La₂BiO₂(101)/Au(110) was studied in r2SCAN+rVV10, where its work of separation equals 1.41 J/m^2, its shortest film–substrate distance equals 2.70 Å and its work function of the film minus that of the substrate equals -1.63 eV. a (103)-oriented CuTi₂ surface in I4/mmm (CuTi2 termination above CuTi2) was studied in r²SCAN, where its displacement of surface titanium atoms away from the middle of the slab equals -0.02 Å and its displacement of surface copper atoms away from the middle of the slab equals -0.15 Å. Within r2SCAN+rVV10, La5P4S in I4/mmm is found to have a volume-normalized absorption cross section of a small nanosphere in water (400–700 nm) of 11 μm²/μm³ and a volume-normalized absorption cross section of a small nanosphere in water (700–1350 nm) of 4.7 μm²/μm³. Ag2HgGeSe3S in Cm was studied in HSE06, where its calculated smallest direct band-gap energy E_g,dir equals 0.83 eV and its calculated band gap in the presence of spin-orbit coupling equals 0.79 eV. The (10-2) surface of SrGa(HAsO4)(AsO4)·2H2O in P21 was studied in r2SCAN+rVV10, where its γ_surf equals 0.5 J/m^2. Within DD-RSH-CAM, a Hg-on-Mg antisite defect (HgMg) in HgMg₂S₃ in Fdd2 (16b position, fractional coordinates 0.0, 0.17, 0.5) is found to have a (+2/0) CTL above the VBM of 0.65 eV and a (+2/0) CTL below the CBM of 2.84 eV. Within r2SCAN+rVV10, AsLa₄P₂ in Cmcm is found to have a Drude plasma frequency of 2.20 eV, an rms band velocity at the Fermi level of 3.33 ×10⁵ m/s, a resistivity–mean free path product (ρλ) of 35.9 ×10⁻¹⁶ Ω m², a lowest plasma frequency ω_p of 0.83 eV, a highest plasma frequency ω_p in any direction of 2.74 eV and a product of resistivity and electron mean free path along the most favourable axis of 24.0 ×10⁻¹⁶ Ω m². CSc₃Zn in Cmcm (lattice fixed to that of Sc₃ZnO) was studied in r²SCAN, where its density of states N(E) averaged over approximately E_F ± 0.2 eV equals 1.061 states/eV per atom. Electrons in zabuyelite (lithium carbonate) in C2/c was studied in r2SCAN + spin-orbit coupling, where its Seebeck coefficient at 900 K and a carrier concentration of 1e+18 cm⁻³ equals -741 μV/K, its Seebeck coefficient at 900 K and a carrier concentration of 1e+19 cm⁻³ equals -543 μV/K, its Seebeck coefficient at 900 K and a carrier concentration of 1e+20 cm⁻³ equals -345 μV/K and its Seebeck coefficient at 900 K and a carrier concentration of 1e+21 cm⁻³ equals -155 μV/K. Within r²SCAN, ScCuSnS3 in Cmc21 is found to have a mean atomic volume of 20 Å³/atom. alpha-aluminum was studied in vdW-DF3-opt2, where its bulk elastic modulus equals 77 GPa. When it is measured, the bulk modulus is 76 GPa (fcc, 298 K, from elastic constants). Within r²SCAN, Mg3P2 in P42/nmc (at 600 K) is found to have a κ_ph ∥ a of 2.6 W m-1 K-1, a lattice thermal conductivity κ_l in the b direction of 2.6 W m-1 K-1 and a phonon thermal conductivity parallel to c of 2.5 W m-1 K-1. Within r²SCAN, BiGaO₆Te in P312 is found to have a specific heat c_v at 298 K of 0.338 J g⁻¹ K⁻¹. Within r²SCAN, Sc3FeGe3 in C2/m is found to have a bulk elastic modulus of 99 GPa. Within r2SCAN+rVV10, C₁₁H₇ClN₄O in P1̄ is found to have a hull distance of 342 meV atom⁻¹, an energy of cohesion of 5.19 eV atom⁻¹ and a ρ of 1.63 g/cm^3. IrY₂ in Pnma was studied in r²SCAN, where its bulk elastic modulus equals 75 GPa.